{"compound": "Zr2Mn2Sn", "space_group": "Cmmm", "method": "r2SCAN", "n(Sn 5p) per atom summed over filled states": 3.0, "centre of gravity of the occupied Sn 5p states with respect to the Fermi energy [eV]": -3.15}
{"compound": "Sn12Ni4La", "space_group": "Im-3, No. 204", "method": "r2SCAN", "n(Sn 5s) per atom summed over filled states": 1.5, "centre of gravity of the occupied Sn 5s states with respect to the Fermi energy [eV]": -7.09, "n(Sn 5p) per atom summed over filled states": 2.5, "centre of gravity of the occupied Sn 5p states with respect to the Fermi energy [eV]": -2.97}
{"compound": "Sn2Ni4Ca", "space_group": "I4/mcm, No. 140", "method": "r2SCAN", "n(Ni 3d) per atom summed over filled states": 9.0, "centre of gravity of the occupied Ni 3d states with respect to the Fermi energy [eV]": -1.72, "n(Sn 5s) per atom summed over filled states": 1.5, "centre of gravity of the occupied Sn 5s states with respect to the Fermi energy [eV]": -8.23, "n(Sn 5p) per atom summed over filled states": 3.3, "centre of gravity of the occupied Sn 5p states with respect to the Fermi energy [eV]": -3.55}
{"compound": "Al3Cu2RhHf3", "space_group": "P-62m, No. 189", "method": "r2SCAN", "n(Al 3p) per atom summed over filled states": 2.5, "centre of gravity of the occupied Al 3p states with respect to the Fermi energy [eV]": -3.00}